Q: What does r2SCAN+rVV10 give for SrCaPd6Ga (space group Cm)?
A: The volume of the conventional unit cell (18 atoms) is 329.5 Å³ and the volume per atom is 18.31 Å³.